DFT results

1. body-centered cubic W(100) deposited on Ba₂ZnAs₂(010), lattice match 2: r²SCAN+rVV10 shortest distance across 2.61 Å, interface dipole 2.50 eV
2. orthorhombic V₃ZnO₈ (Iba2): r²SCAN+U and HSE06 (remark: signs depend on the cell's orientation) piezoelectric stress coefficient (e15) 0.10 C/m², piezoelectric stress coefficient (e24) -0.09 C/m², piezoelectric stress coefficient (e31) -0.07 C/m², piezoelectric stress coefficient (e32) -0.33 C/m², piezoelectric stress coefficient (e33) 0.06 C/m²
3. monoclinic Ga₂ZnMg₆ (C2/m): DFT (r2SCAN) shear modulus 12.0 GPa, Young's modulus 33.1 GPa, Poisson ratio 0.38, density 3.31 g/cm³, hydrostatic bulk modulus 47.4 GPa, universal anisotropy index 18
4. tetragonal bismuth antimonate (I4₁/a): DFT (r2SCAN) lowest optical phonon at the zone centre (negative if imaginary) 65.23 cm⁻¹